Simulation summary

| Crystal | Space group | Method | Re ε_r at 633 nm wavelength | Imaginary permittivity ε″ at 633 nm |
|---|---|---|---|---|
| MgCu2Ag | Pmmn | r2SCAN | -20 | 5.6 |
| ordered Mg0.8Zn0.2In | P-1 | r2SCAN | -37 | 22 |
| Nb14PdPt | Cmmm | r2SCAN | -12 | 26 |
| LaAuBi2 | I4/mmm | r²SCAN+rVV10 | 1.1 | 29 |